crystal  space group  functional  result
InSbO4  Cmmm  HSE06+D3  conventional cell volume 144.1 Å³; number of atoms in the cell 12
tetragonal BaNdMn₂O₅  P4/mmm, No. 123  DFT-PBEsol  unit cell volume 113.3 Å³; number of atoms in the cell 9
tetragonal Mn₂Co  I4/mmm, No. 139  DFT (r2SCAN)  conventional cell volume 75.30 Å³; number of formula units Z 2
tetragonal GdRh₂SiB  I4mm, No. 107  DFT-PBE  unit cell volume (10 atoms) 149.4 Å³
hexagonal AgAu₆Sc₇O₁₄  P6₃/m, No. 176  DFT (r2SCAN)  unit cell volume (Z = 2) 772.2 Å³
trigonal ordered Ga₀.₅Al₀.₅P  P3m1, No. 156  WC  volume of the unit cell 162.6 Å³; number of atoms in the cell 8
Ba2Sr3Mg2  Cmmm  DFT (r2SCAN)  cell volume V 681.0 Å³; number of atoms in the cell 14
cubic lithium hexafluorotantalate (LiTaF₆)  Fm3̄m, No. 225  MS2  cell volume (Z = 4) 489.6 Å³
orthorhombic Cd₄P₂I₃  Pbca, No. 61  BLYP  unit cell volume 2370 Å³; number of formula units Z 8; volume per atom 32.92 Å³
tetragonal ScWO₄  I4₁/a, No. 88  PET-MAD-S 1.6 (machine-learned potential)  unit cell volume 265.3 Å³; number of atoms in the cell 24; volume per atom 11.06 Å³
cubic La₆Pd₆P₁₇  I4̄3m, No. 217  DFT (r2SCAN)  conventional cell volume 1150 Å³; number of atoms in the cell 58
trigonal H₂Cd₂O₃  P3̄m1, No. 164  DFT (LDA)  unit cell volume 73.03 Å³; number of atoms in the cell 7
tetragonal CaSnZnO₃  P4mm, No. 99  DFT (LDA)  unit-cell volume (Z = 2) 172.9 Å³
orthorhombic Fe₃Pd  Pmmn, No. 59  PET-OMat-S (machine-learned potential)  volume of the unit cell (Z = 2) 102.2 Å³; volume per atom 12.78 Å³
cubic YRhS  F4̄3m, No. 216  DFT-PBEsol  volume of the unit cell 226.0 Å³; number of formula units Z 4
rhombohedral InAl₃PSb₃  R3m, No. 160  DFT (r2SCAN)  unit cell volume (hexagonal axes) 684.4 Å³; number of atoms in the cell 24